Simulation summary

Crystal; Symmetry; Functional; Remark; net magnetic moment μ [Bohr magnetons per atom]
V4MnIr5; P4/mmm; TPSS; -; 0.3
MnRh2In; R-3m; WC; -; 0.0
Ba3Au4In2Ga2; P-3m1; DFT (r2SCAN); -; 0.0
Fr4SnTe4; P-43m, No. 215; r2SCAN+rVV10; -; 0.0
MgMnAu2; P4/mmm; DFT (r2SCAN); -; 1.1
MnGeSi2N5; Cm; DFT (r2SCAN); the magnetic order is undecided; 0.0
Co3NbO8; P1, No. 1; r2SCAN+U; -; 0.0
Ru4FeGa5; P4/mmm, No. 123; DFT (r2SCAN); -; 0.2